Within GGA-PBEsol, tetragonal Pb₂GaNbO₆ (space group P4/mmm, #123) is found to have a harmonic average of the effective mass of holes over crystal directions of 0.470 m_0, a G_H of 92.41 GPa, a VRH Young's modulus of 236.4 GPa, a C11 of 326.9 GPa and a C12 of 111.7 GPa.
antifluorite sodium selenide (space group Fm3̄m, #225) was studied in GGA-PBEsol (remark: doubtful), where its harmonic average of the effective mass of holes over crystal directions equals 0.729 m_0.
CsCl-type CsAu (space group Pm-3m) was studied in r²SCAN, where its harmonic average of the effective mass of holes over crystal directions equals 0.212 m_0.
Within GGA-PBEsol, tetragonal KLiTe (space group P4/nmm, #129) (remark: doubtful) is found to have a harmonic average of the effective mass of holes over crystal directions of 0.607 m_0.
Measurements on CdSe (P63mc) find a hole mass of 0.6 m_e (density-of-states). cadmoselite (cadmium selenide) was studied in GGA-PBE, where its harmonic average of the effective mass of holes over crystal directions equals 0.171 m_0.
tetragonal Ga₂YN₃ (space group I4̄m2, #119) was studied in LDA, where its harmonic average of the effective mass of holes over crystal directions equals 0.882 m_0.
hexagonal Na₃AgC₂O₆ (space group P6̄m2, #187) was studied in r²SCAN (remark: doubtful), where its harmonic average of the effective mass of holes over crystal directions equals 1.711 m_0.
Within GGA-PBE, tetragonal ordered Sc₀.₅Al₀.₅N (space group P4̄m2, #115) (+0.75% biaxial strain parallel to (100)) is found to have a harmonic average of the effective mass of holes over crystal directions of 1.936 m_0, an E_strain of 1.442 meV/atom and an average of the two in-plane principal stresses (tension taken as positive) of 2.381 GPa.
Within rev-vdW-DF2, cubic Mg₃PbSe₄ (space group P4̄3m, #215) is found to have a harmonic average of the effective mass of holes over crystal directions of 0.709 m_0.
Within AM05, chalcopyrite-type LiPN₂ (+1% uniaxial strain parallel to [100]) (remark: doubtful) is found to have a harmonic average of the effective mass of holes over crystal directions of 1.185 m_0.
Within GLLB-SC, rhombohedral ordered Ga₀.₅Al₀.₅N (space group R3m, #160) (at 3 gigapascals) is found to have a harmonic average of the effective mass of holes over crystal directions of 0.580 m_0.
NaCl-type strontium sulfide (+3.6% biaxial strain parallel to (001)) was studied in GLLB-SC, where its harmonic average of the effective mass of holes over crystal directions equals 0.658 m_0.
Within r²SCAN, rhombohedral ZrGeC₂ (space group R3m, #160) (remark: doubtful) is found to have a harmonic average of the effective mass of holes over crystal directions of 0.988 m_0.
Within r²SCAN, trigonal BaAlGeH (space group P3m1, #156) (-2% biaxial strain parallel to (0001)) (remark: doubtful) is found to have a harmonic average of the effective mass of holes over crystal directions of 0.258 m_0.
TiSiC2 (space group R3m) was studied in GGA-PBEsol, where its harmonic average of the effective mass of holes over crystal directions equals 1.373 m_0.
Within GGA-PBEsol, rhombohedral In₃BN₄ (space group R3̄m, #166) is found to have a harmonic average of the effective mass of holes over crystal directions of 0.558 m_0.
rhombohedral ordered Mg₀.₅Cd₀.₅SnO₃ (space group R3, #146) (+2% biaxial strain parallel to (0001)) was studied in GGA-PBE (remark: doubtful), where its harmonic average of the effective mass of holes over crystal directions equals 2.256 m_0.